Simulation summary

| Formula | Symmetry | Theory | Result |
|---|---|---|---|
| trigonal AuInNi2Sn4 | P-3m1, No. 164 | MACE-MPA-0 (machine-learned potential) | volume of the conventional unit cell 171.9 Å³; number of atoms in the cell 8 |
| cubic Ge3Sb4 | I-43d, No. 220 | PBEsol | volume of the conventional unit cell (Z = 4) 653.7 Å³ |
| tetragonal AsFe7 | I4/mmm, No. 139 | r2SCAN | volume of the conventional unit cell 389.1 Å³; number of atoms in the cell 32 |
| rhombohedral Hf5Os4Re | R-3m, No. 166 | PBEsol | volume of the conventional unit cell (hexagonal axes) 503.7 Å³; number of formula units Z 3 |
| L-LiO8Ta3 | - | HSE06 | volume of the conventional unit cell (48 atoms) 550.6 Å³ |
| sanbornite (BaO5Si2) | - | HSE06 | volume of the conventional unit cell (32 atoms) 488.3 Å³ |
| monoclinic GePbSn2Te4 | Cm, No. 8 | r2SCAN+rVV10 | volume of the conventional unit cell 501.8 Å³; number of formula units Z 2 |
| Cu4Si | Cmmm | HSE06 | volume of the conventional unit cell 133.5 Å³; number of formula units Z 2 |
| orthorhombic CaCd2Te5Zn2 | Imm2, No. 44 | PBEsol | volume of the conventional unit cell 661.1 Å³; number of formula units Z 2 |
| rhombohedral MgTe | R-3m, No. 166 | r2SCAN+D3(BJ) | volume of the conventional unit cell (hexagonal axes, 12 atoms) 394.4 Å³ |
| Cd2Hg2ZnSe5 | I-4m2 | PET-MAD-S 1.6 (machine-learned potential) | volume of the conventional unit cell (20 atoms) 557.9 Å³ |
| orthorhombic CoFeSi2Sr | F222, No. 22 | SevenNet-0 (machine-learned potential) | volume of the conventional unit cell (20 atoms) 336.4 Å³ |